Calculated properties

We ran r2SCAN+rVV10 on SnAsSe (#52) and found that its volume of the unit cell is 701.4 Å³ and its number of atoms in the cell is 24. We ran PBE on ZrSi4N5 (#166) and found that its volume of the unit cell (hexagonal axes) is 313.8 Å³ and its number of formula units Z is 3. We ran SevenNet-0 (machine-learned potential) on V3CdN (Pm-3m) and found that its volume of the unit cell is 63.41 Å³ and its number of atoms in the cell is 5. We ran PET-OMat-S (machine-learned potential) on Ta5W2C7 (R-3m) and found that its volume of the unit cell (hexagonal axes) is 462.8 Å³ and its number of formula units Z is 3.